Computed values

Q: What does r²SCAN+rVV10 give for Cs2S2 (Immm)?
A: The E_above_hull is 12 meV/atom, the atomization energy per atom is 3.08 eV per atom and the mass density is 3.30 g cm⁻³.
When it is measured, the density is 3.83 g/cm³.

Q: What does r²SCAN+rVV10 give for CuC3N7H4 (No. 2)?
A: The E_above_hull is 400 meV/atom, the atomization energy per atom is 4.44 eV per atom and the mass density is 2.06 g cm⁻³.

Task: estimate the r²SCAN+rVV10 result for C15H12ClNO5 (No. 2).
Answer: E_above_hull 336 meV/atom, atomization energy per atom 5.05 eV per atom and mass density 1.58 g cm⁻³

Q: What does r²SCAN+rVV10 give for In2SnS5 (No. 1)?
A: The E_above_hull is 169 meV/atom, the atomization energy per atom is 3.53 eV per atom, the mass density is 3.71 g cm⁻³ and the DFT+SOC formation energy is -0.508 eV per atom.

Task: estimate the r²SCAN+U result for Rb2PuCl6 (No. 36).
Answer: E_above_hull 0.0 meV/atom and mass density 3.71 g cm⁻³

Task: estimate the r²SCAN+U result for Fe2AlO4 (P4122).
Answer: E_above_hull 12 meV/atom and mass density 4.67 g cm⁻³

Task: estimate the r²SCAN+rVV10 result for BaCaHgP2 (No. 36).
Answer: E_above_hull 0.0 meV/atom, atomization energy per atom 3.51 eV per atom, mass density 5.61 g cm⁻³ and DFT+SOC formation energy -1.070 eV per atom

Q: What does r2SCAN give for K2TlGaF6 (R-3)?
A: The E_above_hull is 25 meV/atom, the atomization energy per atom is 4.00 eV per atom, the mass density is 4.51 g cm⁻³ and the DFT+SOC formation energy is -2.790 eV per atom.

Task: estimate the r2SCAN result for BiCuGe2O6 (C2/c).
Answer: E_above_hull 105 meV/atom, atomization energy per atom 4.51 eV per atom, mass density 6.18 g cm⁻³ and DFT+SOC formation energy -1.362 eV per atom

Q: What does r2SCAN give for PdGeF6 (No. 148)?
A: The E_above_hull is 0.0 meV/atom, the atomization energy per atom is 3.85 eV per atom and the mass density is 4.87 g cm⁻³.

Task: estimate the r²SCAN+rVV10 result for C4H7CuNO5 (No. 14).
Answer: E_above_hull 144 meV/atom, atomization energy per atom 4.59 eV per atom and mass density 2.18 g cm⁻³

Task: estimate the r²SCAN+rVV10 result for ordered Mg0.5Hg0.5Se (No. 160).
Answer: E_above_hull 36 meV/atom, atomization energy per atom 2.82 eV per atom, mass density 5.79 g cm⁻³ and DFT+SOC formation energy -0.834 eV per atom

Q: What does r²SCAN+rVV10 give for C8H24F6N2Tc (No. 148)?
A: The E_above_hull is 89 meV/atom, the atomization energy per atom is 4.04 eV per atom and the mass density is 1.71 g cm⁻³.

Task: estimate the r²SCAN+rVV10 result for C13H14BrNO (P-1).
Answer: E_above_hull 197 meV/atom, atomization energy per atom 4.85 eV per atom and mass density 1.62 g cm⁻³

Task: estimate the r²SCAN+rVV10 result for Tl4SiS4 (No. 9).
Answer: E_above_hull 0.0 meV/atom, atomization energy per atom 3.57 eV per atom, mass density 6.67 g cm⁻³ and DFT+SOC formation energy -0.565 eV per atom
Experiment gives Tl4SiS4 (monoclinic) a density of 6.59 g/cm³ (calculated from lattice parameters, X-ray).

Task: estimate the r²SCAN+U result for K2NiZr2F12·6H2O (No. 14).
Answer: E_above_hull 0.0 meV/atom and mass density 2.83 g cm⁻³

Task: estimate the r²SCAN+rVV10 result for RbAc2I7 (No. 65).
Answer: E_above_hull 131 meV/atom, atomization energy per atom 3.57 eV per atom, mass density 4.42 g cm⁻³ and DFT+SOC formation energy -1.683 eV per atom

Q: What does r²SCAN+rVV10 give for C12H9ClN2O (P-1)?
A: The E_above_hull is 257 meV/atom, the atomization energy per atom is 5.19 eV per atom and the mass density is 1.54 g cm⁻³.

Q: What does r2SCAN give for Mn2GaCr3Se8 (No. 166)?
A: The E_above_hull is 32 meV/atom, the atomization energy per atom is 3.70 eV per atom and the mass density is 5.27 g cm⁻³.

Task: estimate the r²SCAN+U result for RaCo2(AsO4)2 (No. 148).
Answer: E_above_hull 0.0 meV/atom, mass density 5.83 g cm⁻³ and DFT+SOC formation energy -1.848 eV per atom

Task: estimate the r2SCAN result for SrGa2SiO6 (No. 15).
Answer: E_above_hull 60 meV/atom, atomization energy per atom 5.54 eV per atom and mass density 4.29 g cm⁻³

Q: What does r²SCAN+rVV10 give for Fr2YbCl4 (I4/mmm)?
A: The E_above_hull is 7 meV/atom, the mass density is 5.06 g cm⁻³ and the DFT+SOC formation energy is -2.479 eV per atom.

Q: What does r²SCAN+rVV10 give for Rb2ThTe3 (No. 12)?
A: The E_above_hull is 0.0 meV/atom, the atomization energy per atom is 4.05 eV per atom, the mass density is 5.26 g cm⁻³ and the DFT+SOC formation energy is -1.457 eV per atom.

Task: estimate the r²SCAN+rVV10 result for KTlCdBr4 (No. 11).
Answer: E_above_hull 53 meV/atom, atomization energy per atom 2.76 eV per atom, mass density 4.73 g cm⁻³ and DFT+SOC formation energy -1.225 eV per atom